Calculated properties

formula  symmetry  system  functional  result  experiment
ScRu$_2$Al  Fm$\bar{3}$m  -  PBEsol, quasi-harmonic to first order, at constant pressure  isobaric heat capacity C$_p$ at 300 K (PBEsol) 96.0 J/(mol K)  -
NiPtAl$_3$  P$\bar{3}$m1  -  a learned potential, quasi-harmonic to first order, at constant pressure, on a structure that the potential relaxed and DFT didn't  heat capacity at constant pressure at 300 K by a learned potential 113.0 J/(mol K)  -
RhTe2  Pa-3  element: Te  r²SCAN+rVV10, harmonic  ratio of the frequencies just above and just below the lowest phonon gap in r2SCAN (1 for a gapless spectrum) 1; E$_{ZPE}$ (r2SCAN) 24.8 meV atom⁻¹; phonon entropy at 298 K calculated with r2SCAN 114.3 J/(mol K); Te phonon band center from r2SCAN 125 cm-1; mean force constant of Te (r2SCAN) 130 N/m; 1D u$_{rms}$(Te) at 0 K (r2SCAN) 0.035 Å  -
rock-salt KBr  Fm-3m  at 6 GPa  DFT-PBEsol  Cp (300 K) 48.78 J/(mol K); entropy S at T = 298.15 K 81.32 J/(mol K)  KBr (Fm-3m) at ambient pressure: heat capacity 52.4 J/(mol K) (300 K); KBr (cubic, Fm-3m) at ambient pressure: standard entropy 95.9 J/(mol K) (298 K)